Calculated properties

- Ta₃MoW₄ (P4/mmm): LDA cell volume V (8 atoms) 128.2 Å³